Compound; Symmetry; Case; Functional; Remark; Result
monoclinic AgLuS₂; C2; -; PBE0; -; calculated energy gap 2.96 eV
rhombohedral WCrF₆; R3̄; -; DFT (PBEsol); doubtful; "ρ 5.340 g/cm^3; average nearest-neighbour interatomic distance 1.988 Å; a 5.263 Å; unit-cell parameter c 13.61 Å; average nearest-neighbor distance at the 6-coordinate W site 1.983 Å"
tetragonal ordered Mg₀.₅Hg₀.₅SnAs₂; I4̄; vacancy on the arsenic sublattice (VAs); r2SCAN+rVV10 with HSE06 band edges; further charges may be stable; "number of unpaired spins in charge state 0 1; number of unpaired spins in charge state -1 0.00"
tetragonal RhThSi₃; I4mm; -; r2SCAN meta-GGA; -; bulk modulus B0 139 GPa